Computed values

Cu1 P1 S4 Sr1 (space group Ama2), element: Cu, temperature: 600, vacancies: 0 by PET-MAD, by classical dynamics (remark: an upper limit) → log₁₀ of the copper tracer diffusion coefficient D* (or its upper limit) in the pristine crystal at 600 K, from MD with a universal interatomic potential -7.73 cm²/s, decimal logarithm of the perfect-crystal copper-ion conductivity at 600 K (universal-potential molecular dynamics, estimate or upper limit) -3.45 S/cm